DFT results

WSe3Br6 [P-1] was studied in r²SCAN+rVV10, where its crystal density equals 4.96 g/cm^3, its decomposition energy ΔEd (compound minus competing phases) equals 23 meV per atom and its cohesive energy equals 2.90 eV per atom.

Ta2ICl [P-6] was studied in r²SCAN+rVV10, where its total magnetic moment per atom equals 0.00 Bohr magnetons per atom.

Within VASP (PBEsol with hybrid band edges), InSe with 20% GaSe, doped with 10^15 cm⁻³ Cd, grown at 650 °C with anion share 0.78 is found to have a log10 dopant solubility [cm^-3] of 18.16 and a supersaturation of the dopant of -0.728 eV.

YAg4Si2 [Cmmm] was studied in r2SCAN, where its crystal density equals 7.56 g/cm^3, its decomposition energy ΔEd (compound minus competing phases) equals 25 meV per atom, its cohesive energy equals 3.84 eV per atom and its total DOS at the Fermi energy equals 0.29 per eV per atom.